DFT results

At the PET-OMat-S (machine-learned potential) level, WIr2Ga (space group P4/mmm, tetragonal) shows a stiffness matrix element C44 of 105.2 GPa, a Voigt-Reuss-Hill Poisson ratio ν_VRH of 0.303, a speed of sound (longitudinal, polycrystalline) of 4.760 km/s, an isotropic aggregate V_S of 2.528 km/s and a Debye temperature derived from elastic moduli of 343.1 K.
According to PET-OMAD-S (machine-learned potential), bismuth-I has a stiffness matrix element C44 of 16.79 GPa, a Voigt-Reuss-Hill Poisson ratio ν_VRH of 0.316, a speed of sound (longitudinal, polycrystalline) of 2.300 km/s, an isotropic aggregate V_S of 1.193 km/s and a Debye temperature derived from elastic moduli of 122.2 K. As measured, it has a C44 of 10.8 GPa (single crystal), a Poisson's ratio of 0.33 (isotropic), a longitudinal speed of sound of 2.18 km/s (plate (bulk) velocity), a transverse speed of sound of 1140 m/s (α-As type) and a Debye temperature of 119 K (low-temperature value).
According to PET-MAD-S 1.6 (machine-learned potential), ScYPt2 (space group P4/mmm, tetragonal) has a stiffness matrix element C44 of 39.22 GPa, a Voigt-Reuss-Hill Poisson ratio ν_VRH of 0.351, a speed of sound (longitudinal, polycrystalline) of 3.695 km/s, an isotropic aggregate V_S of 1.771 km/s and a Debye temperature derived from elastic moduli of 220.8 K.
At the EAM (force field) level, Mo6Al7 (space group R-3m, rhombohedral) (remark: doubtful: it relaxed to a cell whose proportions differ from the given one's by over 8%) shows a stiffness matrix element C44 of 60.10 GPa, a Voigt-Reuss-Hill Poisson ratio ν_VRH of 0.320, a speed of sound (longitudinal, polycrystalline) of 6.531 km/s, an isotropic aggregate V_S of 3.363 km/s and a Debye temperature derived from elastic moduli of 442.8 K.